Simulation summary

formula  symmetry  case  theory  remark  result
Ba2GaSb2  C2/m, #12  -  r²SCAN+rVV10  -  normalized first moment of the occupied Sb 5s projected density of states about E_F -8.98 eV; Sb 5p electron count per atom (filled states) 4.2; normalized first moment of the occupied Sb 5p projected density of states about E_F -2.05 eV
Si0.78Zr0.12Al0.1O1.95 glass  -  -  r²SCAN+rVV10  a learned potential made the glass  density 2.644 g cm⁻³; Young's modulus 73.2 GPa; avg. CN of cations 4.21; mean bond length 1.701 Å; E_form -3.04 eV/atom
TaSSe  -  Cl incorporated on the S sublattice in a sheet, 1 in 12  DFT (r2SCAN)  doubtful  E_vac − E_F 5.7 eV
Na4AuSn  Fmmm  -  DFT (r2SCAN)  -  imaginary part of the interband dielectric function at 3 eV 7.1; imaginary part of the interband dielectric function at 5 eV 3.0
olivine-type CaMnSiO4  -  -  r²SCAN+U and HSE06  -  highest longitudinal-optic (LO) polar mode frequency 1027 cm^-1
P6/mmm YCu5(0001) on P42/mnm FeGa3(111)  -  -  r²SCAN+rVV10  -  shortest film–substrate distance 2.38 Å; dipole potential step across the interface 0.53 eV
NaCuMnSe2S  Cmcm, #63  -  DFT (r2SCAN)  -  magnitude of the Cu quadrupole coupling constant 2.35 MHz; highest-frequency Cu NQR line 1.23 MHz; principal component of the electric field gradient at the manganese site 2.12 ×10²¹ V/m²; η of the EFG at Mn 0.11; magnitude of the Mn quadrupole coupling constant 16.9 MHz; highest-frequency Mn NQR line 5.07 MHz
HfNbCGe  P-3m1  -  PET-OMAD-S (machine-learned potential)  -  volume 15 Å^3/atom
Bi2NiScO6  Pc, #7  -  hybrid DFT (HSE06)  -  largest magnitude of the magnetisation integrated over one Ni-centred atomic sphere 1.72 μ_B; largest magnitude of the magnetisation integrated over one O-centred atomic sphere 0.20 μ_B
Pr3Co2Sn7  Cmmm, #65  -  DFT (r2SCAN)  4f moments left out  magnetic moment per atom 0.0 μ_B/atom
Ga4SbAs3  P-43m, #215  O incorporated on the Sb sublattice  DD-RSH-CAM  further charges may be stable  trap level E_t − E_v (+1/-1) 0.71 eV; trap depth E_c − E_t (+1/-1) 0.20 eV
AgCu2TeO6  C2/c, #15  -  DFT (r2SCAN)  -  n-type DOS effective mass 6.0 m₀; effective DOS N_c (T = 300 K) 3.6e+20 cm^-3; ΔE to next CB (same spin) 0.04 eV; effective mass of holes 5.2 m₀; hole DOS effective mass 8.5 m₀; valence band effective density of states N_v at 300 K 6.2e+20 cm^-3
KUVO6  P21/c  -  DFT (r2SCAN)  -  incompressibility 39 GPa
ScSiTe3  P-31m, #162  conduction-band electrons  r²SCAN + spin-orbit coupling  The undoped crystal's own electrons and holes change the coefficient by 10 μV/K or more up to 10¹⁸ per cm³ at 600 K and up to 10¹⁹ at 900 K, and the second set's often at heavier doping and lower temperature too. Those values, of which some even have their sign reversed, hang on the gap, and on giving electrons and holes the same relaxation time. r2SCAN usually makes a gap too narrow. HSE06 gives these bands a gap of 0.97 eV  largest ratio of power factor to scattering time at 300 K 13 ×10¹⁰ W/(m K² s); largest ratio of power factor to scattering time at 600 K 28 ×10¹⁰ W/(m K² s); largest ratio of power factor to scattering time at 900 K 39 ×10¹⁰ W/(m K² s)
HfTi2As2  P4/mbm  -  DFT (r2SCAN)  -  real dielectric function ε_1(633 nm) -0.17; Im(ε) at 633 nm 21
Ba3Ti2S7  Cmmm, #65  -  r²SCAN+rVV10  -  n-type DOS effective mass 0.73 m₀; effective DOS N_c (T = 300 K) 1.6e+19 cm^-3; energy of the next conduction band above the lowest one 0.00 eV; effective mass of holes 1.8 m₀; hole DOS effective mass 6.8 m₀; valence band effective density of states N_v at 300 K 4.5e+20 cm^-3
MnNiSi2  P21  -  DFT (r2SCAN)  -  density 6.26 g cm⁻³; ΔE vs. competing phases 29 meV atom⁻¹; atomization energy per atom 4.69 eV/atom; DOS(E_F) 0.18 per eV per atom
Mg4Cd11BeTe16  I-42m, #121  (312) surface plane  DFT (r2SCAN)  -  surface formation energy 0.4 J m-2
LaAu2Al3  P6/mmm, #191  -  DFT (r2SCAN)  -  modulus of elasticity in shear 53.9 GPa; Young's modulus 138 GPa; lateral contraction ratio ν 0.28; density 8.63 g cm⁻³; incompressibility K 106 GPa; universal anisotropy index (5G_V/G_R + K_V/K_R − 6) 0.07
MgPb3SnS5  Cm  -  hybrid DFT (HSE06)  -  lattice parameter along the a axis 13.72 Å; unit-cell parameter b 4.080 Å; c-axis lattice parameter 10.20 Å
interface between La4Rh3 and Ge (001)  -  -  r²SCAN with HSE06 band edges  this method failed its lab check  barrier height Φ_Bn 0.23 eV; barrier height Φ_Bp 0.42 eV
Al2Si2O7  P-1, #2  (-121) surface plane  DFT (r2SCAN)  -  surface formation energy 1.4 J m-2
Ti3VAl2N2  P-6m2  -  hybrid DFT (HSE06)  doubtful: it includes the strain energy of another functional's geometry  formation energy from the elements -1.2 eV/atom
interface between AuCu and H-terminated diamond (110)  -  -  r²SCAN with HSE06 band edges  this method failed its lab check  barrier height Φ_Bn 4.89 eV; barrier height Φ_Bp 0.41 eV
ScWN3  P2_1/m, #11  W antisite on the Sc site  r²SCAN with HSE06 band edges  -  PL FWHM (300 K, hole capture, initial charge +2) 0.35 eV
LaZn3Ga3  P2_1/m, #11  -  DFT (r2SCAN)  -  volume-normalised absorption cross-section of a small spherical particle in water over 400–700 nm 10 μm²/μm³; volume-normalised absorption cross-section of a small spherical particle in water over 700–1350 nm 3.4 μm²/μm³
Sc4Sb2N  I4/mmm, #139  -  DFT (r2SCAN)  -  DOS at E_F 0.76 per eV per atom
O0.6Sc0.4 glass  -  Sn incorporated on the Sc site, mean over sites  hybrid DFT (HSE06)  this method failed its lab check; a learned potential made the glass  effective correlation energy U_eff at q = 0 -1.11 eV
Sr2MgGa2As4  C2/m, #12  -  DFT (r2SCAN)  -  11 component of the elastic stiffness tensor in Voigt notation 79.4 GPa; 12 component of the elastic stiffness tensor in Voigt notation 22.2 GPa; 13 component of the elastic stiffness tensor in Voigt notation 29.2 GPa; 22 component of the elastic stiffness tensor in Voigt notation 121 GPa; 23 component of the elastic stiffness tensor in Voigt notation 27.3 GPa; 33 component of the elastic stiffness tensor in Voigt notation 102 GPa
BaCaCdBr6  P-31c, #163  -  r²SCAN+rVV10  -  theoretical lowest direct bandgap 4.20 eV
RbKHg2Br6  R3, #146  -  r²SCAN+rVV10  -  CBM effective mass 0.35 m₀
Ti4AgGa7Al4  P4/mmm, #123  -  DFT (r2SCAN)  -  magnetic moment per atom 0.0 μ_B/atom